Calculated properties

[r²SCAN+rVV10] InSeS (P21/c): bulk over shear modulus = 1.95, longitudinal sound speed = 3.53 km/s, transverse sound speed = 1.94 km/s, mean sound speed = 2.17 km/s, Debye temperature = 218 K, minimum lattice thermal conductivity = 0.47 W/(m K)
[Meep, on r²SCAN] TiPt2 (I4/mmm): wire-grid extinction ratio at 365 nm = 39.7 dB, wire-grid transmittance at 365 nm = 68 %
[PBEsol+DMFT at 768 K with U = 10 eV, J = 1.13 eV and a fixed double counting] orthorhombic Co3Ga2Ge2 (Immm, orthorhombic), u: 10.0, j: 1.13, double counting: fixed, bands: pbesol, kelvin: 768: magnetic ions' share of the states at the poorer edge of the gap by DMFT, taken as 0 if there is no gap or a wide band sets it = 0.00 %
[DFT-HSE06] RbCoScCl6 (C2): computed band gap = 4.49 eV
[DFT-r2SCAN] ZrFe6Ge6 (P6/mmm): absorption of a small sphere in water (400 to 700 nm) = 11 μm²/μm³, absorption of a small sphere in water (700 to 1350 nm) = 4.4 μm²/μm³
[r²SCAN+rVV10] monoclinic C10H12F8 (P2_1/c, monoclinic): mean Bader basin volume (C) = 6.3 Å³, mean Bader basin volume (H) = 5.8 Å³, mean Bader basin volume (F) = 14.7 Å³
[r²SCAN with the coupling to phonons] rhombohedral Tc4C (R-3m, rhombohedral), spin-orbit: if heavy: Sommerfeld coefficient γ in r2SCAN, with any correction for spin-orbit coupling = 12.25 mJ/(mol K²)
[DFT-r2SCAN] PtRh2S4 (Fd-3m): nearest neighbours (Pt–S) = 2.31 Å, nearest neighbours (Rh–S) = 2.37 Å
[HSE06 + spin-orbit coupling] olivine-type LiInGeO4, p-type transport: highest power factor over relaxation time (300 K) = 13 ×10¹⁰ W/(m K² s), highest power factor over relaxation time (600 K) = 25 ×10¹⁰ W/(m K² s), highest power factor over relaxation time (900 K) = 27 ×10¹⁰ W/(m K² s)
[DFT-HSE06] 3R-NbS2: computed least direct gap = 0.69 eV
[DFT-r2SCAN] monoclinic Sr2AuZn2 (C2/m, monoclinic): resistivity times mean free path along worst axis = 37.7 ×10⁻¹⁶ Ω m²
[r²SCAN+rVV10] triclinic C20H16MnN6O10 (P-1, triclinic): energy above hull = 169 meV/atom, cohesive energy = 5.23 eV/atom, density = 1.87 g/cm³